Calculated properties

## Sr2Y2CuAgSe6 in Amm2, orthorhombic
MACE-MPA-0 (machine-learned potential) results
volume of the conventional unit cell (24 atoms): 611.2 Å³